Computed values

tetragonal KCo2Se2 (I4/mmm, tetragonal) was studied in r2SCAN, where its unit cell volume (10 atoms) equals 194.1 Å³.
Within r2SCAN, hexagonal TaAs (P-6m2, hexagonal) is found to have a unit cell volume (Z = 1) of 34.74 Å³.